First-principles data

VMoPt4 (P4/mmm, tetragonal)
functional: r2SCAN
states at the Fermi level: 0.63 per eV per atom

Rh4Zn3As (P4/mmm, tetragonal)
functional: r2SCAN
states at the Fermi level: 0.25 per eV per atom

Zr4SiC2Sb (P-6m2, hexagonal)
functional: r2SCAN
states at the Fermi level: 0.47 per eV per atom

La2Pd3PtAs4 (P-4m2, tetragonal)
functional: r2SCAN
states at the Fermi level: 0.32 per eV per atom

Pd7Al2Sn (I4/mmm, tetragonal)
functional: r2SCAN
states at the Fermi level: 0.26 per eV per atom

Ca5PuS6 (C2/m, monoclinic)
functional: r2SCAN
states at the Fermi level: 0.39 per eV per atom

YMnRh2 (Fm-3m, cubic)
functional: r2SCAN
states at the Fermi level: 0.45 per eV per atom

InGa2 (Cmmm, orthorhombic)
functional: r2SCAN
states at the Fermi level: 0.39 per eV per atom

BiCu2O3 (C2/m, monoclinic)
functional: r2SCAN+U
states at the Fermi level: 0.038 per eV per atom

Sc3NiIr2 (Cmmm)
functional: r2SCAN
states at the Fermi level: 0.42 per eV per atom

Ti2Co2Ag (P4/mbm, tetragonal)
functional: r2SCAN
states at the Fermi level: 0.55 per eV per atom

SrCuCrSe3 (Cmcm, orthorhombic)
functional: r2SCAN
states at the Fermi level: 0.055 per eV per atom